{"compound": "amorphous ZrTiAl (atomic ratio Zr:Ti:Al = 63:27:10)", "method": "r²SCAN", "remark": "a learned potential made the glass", "Kubo-Greenwood dc resistivity at T = 300 K [micro-ohm cm]": 165}